First-principles data

## RbAuTe (Pmma)
r2SCAN results
cell volume V (6 atoms): 236.6 Å³
volume per atom: 39.44 Å³

## ordered Ge₀.₇₅Si₀.₂₅O₂ (Cmmm)
PBE results
cell volume V: 223.1 Å³
number of atoms in the cell: 24
volume per atom: 9.298 Å³

## BiIn₂SbTe₆ (Pm)
LDA results
cell volume V: 309.8 Å³
number of formula units Z: 1

## Al₂N₃Sc (Immm)
PBEsol results
cell volume V: 112.3 Å³
number of atoms in the cell: 12
volume per atom: 9.358 Å³